| Formula | Symmetry | Functional | Result |
|---|---|---|---|
| Hg4Se3Te | Cm | Stillinger-Weber (force field) | unit cell volume (16 atoms) 471.4 Å³ |
| CsCl-type MgPd | Pm-3m | rVV10 | volume of the conventional unit cell (2 atoms) 32.74 Å³ |
| LaAu2ZnSi | I-4m2 | r2SCAN+SOC | volume of the conventional unit cell 202.0 Å³; number of atoms in the cell 10; volume per atom 20.20 Å³ |
| KBaSb | F-43m | PET-OMat-S+D3(BJ) (machine-learned potential) | volume of the unit cell 546.5 Å³; number of formula units Z 4 |